r²SCAN run on monoclinic Rb2SrCu3F12 (C2/m) finished: μ_0M_s = 0.059 T, spin polarization at the Fermi level = 35 %
r2SCAN+U+rVV10 run on trigonal PaVI6 (P-31m) finished: μ_0M_s = 0.14 T
r²SCAN run on tetragonal Ti2VZn (P4/mmm) finished: μ_0M_s = 0.45 T, spin polarization at the Fermi level = -27 %
r²SCAN run on rhombohedral Zr3Fe5Co3Al (R3m) finished: μ_0M_s = 0.91 T, spin polarization at the Fermi level = -23 %
r2SCAN+U run on triclinic Fe2TiV3(PO4)6 (P1) finished: μ_0M_s = 0.35 T
r2SCAN+U+rVV10 run on trigonal TlBiCoCl6 (P312) finished: μ_0M_s = 0.13 T
r2SCAN+rVV10 run on rhombohedral Na4LiCe3Se8 (R-3m) finished: μ_0M_s = 0.028 T, spin polarization at the Fermi level = 100 %
r²SCAN run on orthorhombic Cs3Rh2O4 (Cmcm) finished: μ_0M_s = 0.18 T
r²SCAN run on tetragonal MgMn3Pt12 (P4/mmm) finished: μ_0M_s = 0.66 T, spin polarization at the Fermi level = 16 %
r2SCAN+U+rVV10 run on KCu2Cl4 (Fddd) finished: μ_0M_s = 0.070 T, spin polarization at the Fermi level = -100 %
r²SCAN run on TiMo3Fe8 (P3m1) finished: μ_0M_s = 1.51 T, spin polarization at the Fermi level = 22 %
r2SCAN+U run on monoclinic CeB4O6(OH)2Cl (Cc) finished: μ_0M_s = 0.068 T
r²SCAN run on La12Co6Pd (Im-3) finished: μ_0M_s = 0.017 T, spin polarization at the Fermi level = 0.0 %
r²SCAN run on trigonal YCrNpO6 (P-31c) finished: μ_0M_s = 0.40 T
r2SCAN+U run on Rb2NaNpCl6 (P21/c) finished: μ_0M_s = 0.15 T
r²SCAN run on La5Ag2In (I4/mcm) finished: μ_0M_s = 0.046 T, spin polarization at the Fermi level = -1 %
r²SCAN run on rhombohedral Mn3CoSi4 (R3) finished: μ_0M_s = 0.79 T, spin polarization at the Fermi level = -58 %
r²SCAN run on tetragonal Ni6SnSi (P4/mmm) finished: μ_0M_s = 0.039 T, spin polarization at the Fermi level = -56 %
r2SCAN+U run on monoclinic Y5W2O12 (C2/m) finished: μ_0M_s = 0.046 T
r2SCAN+rVV10 run on monoclinic C10H14Cl4CoN4 (C2/c) finished: μ_0M_s = 0.093 T
r²SCAN run on monoclinic LiPa2PuS4 (P2/m) finished: μ_0M_s = 0.21 T, spin polarization at the Fermi level = 70 %
r²SCAN run on monoclinic RbMo2PoO8 (C2/c) finished: μ_0M_s = 0.072 T, spin polarization at the Fermi level = 95 %
r²SCAN run on cubic Cu3WSe4 (P-43m) finished: μ_0M_s = 0.065 T, spin polarization at the Fermi level = 98 %
r2SCAN+rVV10 run on triclinic Li2SrPuBr8 (P-1) finished: μ_0M_s = 0.12 T